Simulation summary

We ran r2SCAN0 on CsYHf2O6 (space group P2/m) and found that its unit-cell volume (60 atoms) is 1110 Å³. When CdO (space group Fm-3m) is calculated with revTPSS, the cell volume is 105.8 Å³, the number of atoms in the cell is 8 and the volume per atom is 13.22 Å³. When ZrTi5 (space group P-6m2) is calculated with PBEsol, the cell volume V (6 atoms) is 105.7 Å³. When TlAlPo2 (space group I4/mcm) is calculated with HSE06, the unit cell volume (16 atoms) is 540.1 Å³ and the volume per atom is 33.76 Å³.